Within r²SCAN, TbRhIn₅ (space group P4/mmm) is found to have an In 5p PDOS per atom integrated over occupied states of 1.9 and an EF-referenced center of mass of the occupied In 5p partial DOS of -3.39 eV.

CoRu₃As₈ (space group P2/m) was studied in r²SCAN, where its Co 3d PDOS per atom integrated over occupied states equals 7.9, its EF-referenced center of mass of the occupied Co 3d partial DOS equals -2.00 eV, its Ru 4d PDOS per atom integrated over occupied states equals 7.3, its EF-referenced center of mass of the occupied Ru 4d partial DOS equals -2.86 eV, its As 4s PDOS per atom integrated over occupied states equals 1.6 and its EF-referenced center of mass of the occupied As 4s partial DOS equals -11.37 eV.

Within r²SCAN, HfMo₂Be₉ (space group R3̄m) is found to have a Hf 5d PDOS per atom integrated over occupied states of 2.9, an EF-referenced center of mass of the occupied Hf 5d partial DOS of -2.52 eV, a Mo 4d PDOS per atom integrated over occupied states of 5.0 and an EF-referenced center of mass of the occupied Mo 4d partial DOS of -2.41 eV.

Ba₃YPt₂O₉ (space group P3̄m1) was studied in r²SCAN, where its O 2p PDOS per atom integrated over occupied states equals 5.1 and its EF-referenced center of mass of the occupied O 2p partial DOS equals -2.85 eV.

AgBrCl₆ (space group P1̄) was studied in r²SCAN+rVV10, where its Ag 4d PDOS per atom integrated over occupied states equals 9.8, its occupied Ag 4d band centre relative to the VBM equals -2.24 eV, its Br 4p PDOS per atom integrated over occupied states equals 4.3, its Cl 3p PDOS per atom integrated over occupied states equals 5.2 and its occupied Cl 3p band centre relative to the VBM equals -2.46 eV.

Within r²SCAN, Mg₄Sn₂Bi (space group P2₁/m) is found to have a Sn 5s PDOS per atom integrated over occupied states of 1.7, an EF-referenced center of mass of the occupied Sn 5s partial DOS of -7.33 eV, a Sn 5p PDOS per atom integrated over occupied states of 3.7, an EF-referenced center of mass of the occupied Sn 5p partial DOS of -2.65 eV, a Bi 6s PDOS per atom integrated over occupied states of 1.9 and an EF-referenced center of mass of the occupied Bi 6s partial DOS of -10.97 eV.

Sr₂AuGeSi₂ (space group Fmmm) was studied in r²SCAN, where its Au 5d PDOS per atom integrated over occupied states equals 9.7, its EF-referenced center of mass of the occupied Au 5d partial DOS equals -5.38 eV, its Ge 4s PDOS per atom integrated over occupied states equals 1.5, its EF-referenced center of mass of the occupied Ge 4s partial DOS equals -9.01 eV, its Ge 4p PDOS per atom integrated over occupied states equals 3.5 and its EF-referenced center of mass of the occupied Ge 4p partial DOS equals -2.93 eV.

Within r²SCAN+rVV10, YGa₃Br₆ (space group P2₁/c) is found to have an Y 4d PDOS per atom integrated over occupied states of 1.7, a Ga 4s PDOS per atom integrated over occupied states of 1.9, an occupied Ga 4s band centre relative to the VBM of -2.99 eV, a Ga 4p PDOS per atom integrated over occupied states of 0.9, a Br 4p PDOS per atom integrated over occupied states of 5.3 and an occupied Br 4p band centre relative to the VBM of -2.34 eV.

Within r²SCAN, HfPd₆Au (space group P4/mmm) is found to have a Hf 5d PDOS per atom integrated over occupied states of 2.6, an EF-referenced center of mass of the occupied Hf 5d partial DOS of -3.07 eV, a Pd 4d PDOS per atom integrated over occupied states of 9.3, an EF-referenced center of mass of the occupied Pd 4d partial DOS of -2.61 eV, an Au 5d PDOS per atom integrated over occupied states of 9.7 and an EF-referenced center of mass of the occupied Au 5d partial DOS of -4.12 eV.

LiCa₂PaS₅ (space group Cmc2₁) was studied in r²SCAN+rVV10, where its Pa 6d PDOS per atom integrated over occupied states equals 2.7, its Pa 5f PDOS per atom integrated over occupied states equals 1.7, its occupied Pa 5f band centre relative to the VBM equals -1.12 eV, its S 3p PDOS per atom integrated over occupied states equals 4.9 and its occupied S 3p band centre relative to the VBM equals -1.53 eV.

Within r²SCAN, Ca₉In₄ (space group I4/m) is found to have an In 5s PDOS per atom integrated over occupied states of 1.7, an EF-referenced center of mass of the occupied In 5s partial DOS of -5.12 eV, an In 5p PDOS per atom integrated over occupied states of 3.6 and an EF-referenced center of mass of the occupied In 5p partial DOS of -1.02 eV.

YCo6Sn6 (space group Immm) was studied in r²SCAN, where its Y 4d PDOS per atom integrated over occupied states equals 2.5, its EF-referenced center of mass of the occupied Y 4d partial DOS equals -3.22 eV, its Co 3d PDOS per atom integrated over occupied states equals 7.9, its EF-referenced center of mass of the occupied Co 3d partial DOS equals -2.24 eV, its Sn 5s PDOS per atom integrated over occupied states equals 1.4 and its EF-referenced center of mass of the occupied Sn 5s partial DOS equals -8.15 eV.

Within r²SCAN+U, Ga₂CrSbO₈ (space group Cmmm) is found to have a Sb 5s PDOS per atom integrated over occupied states of 0.7, an occupied Sb 5s band centre relative to the VBM of -8.36 eV, a Sb 5p PDOS per atom integrated over occupied states of 1.0, an occupied Sb 5p band centre relative to the VBM of -5.08 eV, an O 2p PDOS per atom integrated over occupied states of 4.9 and an occupied O 2p band centre relative to the VBM of -2.96 eV.

Within r²SCAN, La₃Ni₈Al (space group R3m) is found to have a La 5d PDOS per atom integrated over occupied states of 2.7, an EF-referenced center of mass of the occupied La 5d partial DOS of -2.96 eV, a La 4f PDOS per atom integrated over occupied states of 0.3, an EF-referenced center of mass of the occupied La 4f partial DOS of -1.93 eV, a Ni 3d PDOS per atom integrated over occupied states of 8.8 and an EF-referenced center of mass of the occupied Ni 3d partial DOS of -1.92 eV.

C₁₅H₁₂N₂O₂ (space group P2₁) was studied in r²SCAN+rVV10, where its C 2p PDOS per atom integrated over occupied states equals 2.8, its occupied C 2p band centre relative to the VBM equals -5.21 eV, its H 1s PDOS per atom integrated over occupied states equals 0.7, its occupied H 1s band centre relative to the VBM equals -6.06 eV, its O 2p PDOS per atom integrated over occupied states equals 4.4 and its occupied O 2p band centre relative to the VBM equals -4.18 eV.

Pt₂GeO₆ (space group C2/m) was studied in r²SCAN+rVV10, where its Pt 5d PDOS per atom integrated over occupied states equals 7.6, its occupied Pt 5d band centre relative to the VBM equals -3.67 eV, its Ge 4s PDOS per atom integrated over occupied states equals 0.7, its occupied Ge 4s band centre relative to the VBM equals -7.88 eV, its Ge 4p PDOS per atom integrated over occupied states equals 0.9 and its occupied Ge 4p band centre relative to the VBM equals -5.37 eV.